Calculated properties

phonons alone in r2SCAN, at 300 K predicts that O7 Sc5 (space group C2/m) has a mean free path of electrons at 300 K in r2SCAN of 7.0 nm.

phonons alone in r2SCAN, at 300 K predicts that YMg4Cu (space group Cmmm) has a mean free path of electrons at 300 K in r2SCAN of 8.6 nm.